Simulation summary

SrAu (R3̄m) by vdW-DF-C09 => bulk modulus K 30 GPa